DFT-r2SCAN predicts that Ag8Te3Se (P1) has a single-crystal elastic constant C45 of -1.8 GPa, a single-crystal elastic constant C46 of 0.1 GPa and a single-crystal elastic constant C56 of 0.4 GPa.